Simulation summary

When Sc6GeSi2S3 (C2/m) is calculated with r²SCAN, the electrons per atom (filled shells, Si 3p) is 3.3, the band centre from the Fermi level (filled shells, Si 3p) is -1.76 eV, the electrons per atom (filled shells, S 3p) is 4.8 and the band centre from the Fermi level (filled shells, S 3p) is -4.68 eV.
We ran r²SCAN on La5Mn2B6 (R-3m) and found that its states at the Fermi level is 0.57 per eV per atom.
When electrons in CaGeO3 perovskite (Pnma) is calculated with HSE06 + SOC, the Seebeck coefficient at 300 K (doping 1e+18 per cm³) is -391 μV/K, the Seebeck coefficient at 300 K (doping 1e+19 per cm³) is -202 μV/K and the Seebeck coefficient at 300 K (doping 1e+20 per cm³) is -62 μV/K.
We ran r²SCAN on triclinic B17C5 (P1) and found that its magnetic moment is 0.00 μB/atom.
When a disordered solid solution of GdVxFe1−xO3 (x = 0.25) (Pnma) is calculated with r²SCAN+U, the mean nearest neighbour distances (V–O) is 2.01 Å and the mean nearest neighbour distances (Fe–O) is 2.02 Å.
When Cmcm YGe3(001) on Cmcm Fe3Al2Si4(001) is calculated with r²SCAN+rVV10, the work of separation is 2.93 J/m², the shortest distance across is 2.31 Å and the contact potential is 0.12 eV.
We ran HSE06 on monoclinic CaBiSe2Br (C2/m) and found that its calculated least direct gap is 2.54 eV.
When breyite (CaSiO3) (600 K) is calculated with r²SCAN, the median free path (heat carriers) is 8.0 nm, the median speed (heat carriers) is 3.3 km/s and the median lifetime (heat carriers) is 2.1 ps.
When C11H11Br2N2Sb (P21/m) is calculated with r²SCAN+rVV10, the electron mass (along b) is 0.94 m_e, the electron mass (at 3° from the normal to the ab plane) is 5.2 m_e and the electron mass (at 3° from a) is 16 m_e.
When Nb3CrC4 (Pm-3m) is calculated with SevenNet-0 (machine-learned potential), the volume is 11.0 Å³/atom.
When monoclinic La2RuGe2 (C2/m) is calculated with r²SCAN, the states at the Fermi level is 0.61 per eV per atom.
We ran r²SCAN+U shifted to the HSE06 gap on triclinic Ni2Ti3V(PO4)6 (P1) and found that its calculated onset above band gap is 0.00 eV, its onset of direct absorption at 10 per μm is 1.54 eV, its direct absorption at 589 nm is 0.00 per μm and its efficiency of an ideal solar cell 0.5 μm thick by direct absorption is 15.5 %.
When monoclinic CoVSe3 (P21/m) is calculated with r²SCAN, the mean distance from Se to its 3 nearest neighbours is 2.410 Å.
We ran r²SCAN, from the optical spectrum on trigonal Zr4C3Br2 (P-3m1) and found that its plasma energy of the free electrons is 2.78 eV.
We ran WC on tetragonal Zr4Cr2IrRh (P4/mmm) (cell parameters taken from Nb4Cr2IrRh) and found that its density of states within about 0.2 eV of the Fermi level is 0.827 states/eV per atom, its spin polarisation near the Fermi level is -4.24 % and its largest spin moment on one atom is 0.361 μB.
When orthorhombic TiZn6Al (Cmmm) is calculated with r²SCAN, the elastic constant (C44) is 26.0 GPa, the elastic constant (C55) is 76.5 GPa and the elastic constant (C66) is 65.6 GPa.